Simulation summary

compound; space group; method; result
CsCeCdSe3; Cmcm; r2SCAN+rVV10 shifted to the HSE06 gap; "n (E ∥ a, λ = 589 nm) 2.21; index of refraction along b at a wavelength of 589 nm 2.11; n (E ∥ c, λ = 589 nm) 2.21"
zinc(II) selenide; #186; r2SCAN; "maximum TSM electromechanical coupling k² 0.0 %; maximum clamped-film piezoelectric constant e31,f 0.02 C/m²; maximum energy harvesting figure of merit 0.01 GPa"